Task: estimate the DFT-r2SCAN result for La2Ag2In in P4/mbm.
Answer: ⟨q_Bader⟩(La) 1.41 e, ⟨q_Bader⟩(Ag) -1.05 e and ⟨q_Bader⟩(In) -0.72 e

Task: estimate the r2SCAN+rVV10 result for strontium hydrogen selenite in P-1.
Answer: ⟨q_Bader⟩(Sr) 1.70 e, ⟨q_Bader⟩(H) 0.63 e, ⟨q_Bader⟩(Se) 2.05 e and ⟨q_Bader⟩(O) -1.18 e

Q: What does DFT-r2SCAN give for La3Zn3Si2 in Cmcm?
A: The ⟨q_Bader⟩(La) is 1.40 e, the ⟨q_Bader⟩(Zn) is -0.60 e and the ⟨q_Bader⟩(Si) is -1.20 e.

Task: estimate the DFT-r2SCAN result for Mg5AgGa6 in Immm.
Answer: ⟨q_Bader⟩(Mg) 1.53 e, ⟨q_Bader⟩(Ag) -0.67 e and ⟨q_Bader⟩(Ga) -1.17 e

Task: estimate the r2SCAN+U result for Ba3MnTi2O9 in P63mc.
Answer: ⟨q_Bader⟩(Ba) 1.60 e, ⟨q_Bader⟩(Mn) 1.96 e, ⟨q_Bader⟩(Ti) 2.34 e and ⟨q_Bader⟩(O) -1.27 e

Q: What does DFT-r2SCAN give for Al2Sn2S5 in Pna21?
A: The ⟨q_Bader⟩(Al) is 2.34 e, the ⟨q_Bader⟩(Sn) is 1.08 e and the ⟨q_Bader⟩(S) is -1.37 e.

Q: What does DFT-r2SCAN give for RbMn(CN)3 in P2_1/c?
A: The ⟨q_Bader⟩(Rb) is 0.90 e, the ⟨q_Bader⟩(Mn) is 1.45 e, the ⟨q_Bader⟩(C) is 0.77 e and the ⟨q_Bader⟩(N) is -1.55 e.

Task: estimate the r2SCAN+rVV10 result for ordered K1.5Li0.5MgCl4 in P-3m1.
Answer: ⟨q_Bader⟩(K) 0.89 e, ⟨q_Bader⟩(Li) 0.92 e, ⟨q_Bader⟩(Mg) 1.72 e and ⟨q_Bader⟩(Cl) -0.88 e